Computed values

At the HSE06 level, the Zr(3d5/2) photoemission peak of zirconium(IV) molybdate [C2/m, No. 12] shows an E_B referred to the valence-band maximum (VBM) of 178.09 eV. At the r2SCAN level, the Bi 4f core level of zavaritskite (BiOF) [P4/nmm] (reference: bismuth, in space group 166) shows an E_B referred to the valence-band maximum (VBM) of 157.11 eV, a core-level shift (CLS) of 0.11 eV, an initial-state CLS of -1.34 eV and a final-state relaxation component of ΔBE of 1.45 eV. According to HSE06, the Br(3d5/2) photoemission peak of Ba2 Br1 H3 [P-3m1, No. 164] has an E_B referred to the valence-band maximum (VBM) of 68.64 eV. At the r2SCAN level, the Mg(2p) photoemission peak of Cd7 Mg1 Te8 [F-43m, No. 216] (reference: magnesium, in space group 194) shows an E_B referred to the valence-band maximum (VBM) of 49.89 eV, a core-level shift (CLS) of 0.39 eV, an initial-state CLS of -0.52 eV and a final-state relaxation component of ΔBE of 0.91 eV. At the r2SCAN level, the O 1s core level of KPO2NH [R-3] (reference: IrO2, in space group 136) shows an E_B referred to the valence-band maximum (VBM) of 528.95 eV, a core-level shift (CLS) of -1.05 eV, an initial-state CLS of -3.97 eV and a final-state relaxation component of ΔBE of 2.92 eV. At the HSE06 level, the Ni(2p3/2) photoemission peak of hexagonal perovskite barium nickel trioxide shows an E_B referred to the valence-band maximum (VBM) of 852.87 eV. At the HSE06 level, the P(2p3/2) photoemission peak of Ag1 Cu2 P1 S4 [Pmn21, No. 31] shows an E_B referred to the valence-band maximum (VBM) of 131.29 eV. At the r2SCAN level, the C(1s) photoemission peak of tetraboron carbide [Cm, No. 8] (reference: graphite, in space group 194) shows an E_B referred to the valence-band maximum (VBM) of 282.44 eV, a core-level shift (CLS) of -1.96 eV, an initial-state CLS of -2.09 eV and a final-state relaxation component of ΔBE of 0.13 eV. According to r2SCAN, the Ca(2p) photoemission peak of calcium dioxide [I4/mmm, No. 139] (reference: calcium, in space group 225) has an E_B referred to the valence-band maximum (VBM) of 345.37 eV, a core-level shift (CLS) of -0.83 eV, an initial-state CLS of -3.54 eV and a final-state relaxation component of ΔBE of 2.71 eV. According to r2SCAN, the N(1s) photoemission peak of Ga7 N8 Sc1 [Cm, No. 8] (reference: TiN, in space group 225) has an E_B referred to the valence-band maximum (VBM) of 395.21 eV, a core-level shift (CLS) of -1.96 eV, an initial-state CLS of -2.78 eV and a final-state relaxation component of ΔBE of 0.82 eV. According to HSE06, the Zn(2p3/2) photoemission peak of zinc carbodiimide [I-42d, No. 122] has an E_B referred to the valence-band maximum (VBM) of 1017.32 eV. According to HSE06, the O(1s) photoemission peak of O6 Sn5 [P21/c, No. 14] has an E_B referred to the valence-band maximum (VBM) of 528.47 eV. According to r2SCAN, the Sn(3d) photoemission peak of Ge3 Sn1 Te4 [R3m, No. 160] (reference: white tin, in space group 141) has an E_B referred to the valence-band maximum (VBM) of 485.79 eV, a core-level shift (CLS) of 0.89 eV, an initial-state CLS of 0.49 eV and a final-state relaxation component of ΔBE of 0.40 eV. According to r2SCAN, the O(1s) photoemission peak of quartz (silicon dioxide) [P3221, No. 154] (reference: IrO2, in space group 136) has an E_B referred to the valence-band maximum (VBM) of 529.48 eV, a core-level shift (CLS) of -0.52 eV, an initial-state CLS of -3.94 eV and a final-state relaxation component of ΔBE of 3.41 eV. According to r2SCAN, the O(1s) photoemission peak of Ba2 O6 Ti1 Zr1 [Fm-3m, No. 225] (reference: IrO2, in space group 136) has an E_B referred to the valence-band maximum (VBM) of 527.53 eV, a core-level shift (CLS) of -2.47 eV, an initial-state CLS of -3.67 eV and a final-state relaxation component of ΔBE of 1.20 eV. According to HSE06, the O 1s core level of InO [I4/mmm] has an E_B referred to the valence-band maximum (VBM) of 527.78 eV. At the HSE06 level, the Ni(2p3/2) photoemission peak of Mg3 Ni1 O4 [Pm-3m, No. 221] shows an E_B referred to the valence-band maximum (VBM) of 850.92 eV. At the HSE06 level, the Si(2p3/2) photoemission peak of zircon-type ZrSiO4 shows an E_B referred to the valence-band maximum (VBM) of 98.18 eV. According to r2SCAN, the Mo(3d) photoemission peak of Mo1 S8 W3 [P-6m2, No. 187] (reference: molybdenum, in space group 229) has an E_B referred to the valence-band maximum (VBM) of 228.79 eV, a core-level shift (CLS) of 0.89 eV, an initial-state CLS of 0.65 eV and a final-state relaxation component of ΔBE of 0.24 eV. According to HSE06, the Se(3d5/2) photoemission peak of Ge8 S1 Se7 [P-1, No. 2] has an E_B referred to the valence-band maximum (VBM) of 53.07 eV. According to HSE06, the Cu(2p3/2) photoemission peak of triclinic copper(II) tungstate [P-1, No. 2] has an E_B referred to the valence-band maximum (VBM) of 928.81 eV. At the HSE06 level, the O(1s) photoemission peak of calcium metatantalate [Pnma, No. 62] shows an E_B referred to the valence-band maximum (VBM) of 526.28 eV. At the HSE06 level, the Si(2p3/2) photoemission peak of chalcopyrite cadmium silicon diarsenide shows an E_B referred to the valence-band maximum (VBM) of 99.87 eV. According to r2SCAN+U, the F 1s core level of VF4 [P21/c] has an E_B referred to the valence-band maximum (VBM) of 682.81 eV.